Simulation summary

formula  symmetry  system  method  remark  result
Na₄H₃F  Pm3̄m  -  GGA-PBE  -  directionally averaged hole effective mass (harmonic mean) 1.458 m_e; shear modulus (VRH average) 21.62 GPa; aggregate Young's modulus Y (VRH) 51.54 GPa; max. Γ phonon freq. (computed cell) 850.1 cm⁻¹; mixing energy relative to NaF and NaH in the Fm3̄m structure 5.621 meV per atom; Poisson's ratio (Voigt–Reuss–Hill average) 0.192
GeSiC₂  P4̄m2  -  GGA-PBEsol  -  directionally averaged hole effective mass (harmonic mean) 0.408 m_e
Cs₂SeCl₆ (cesium hexachloroselenate)  Fm3̄m  -  GGA-PBEsol  -  directionally averaged hole effective mass (harmonic mean) 2.331 m_e
perovskite potassium magnesium fluoride  -  3 GPa  GGA-PBE  doubtful  directionally averaged hole effective mass (harmonic mean) 2.580 m_e